Compound; Symmetry; Case; Functional; Remark; Mask-induced best-focus difference between two pitches [nm]; Layer thickness d (OD = 3, λ = 193 nm) [nm]; Dense L/S contrast of the mask [%]; Film refractive index at 193 nm; 193 nm k value of the film
ScRu2Al; Fm-3m, No. 225; gap: HSE06; an index that was given by hand; with an index that was given by hand; 5.7; 44; 95.3; 2.20; 2.39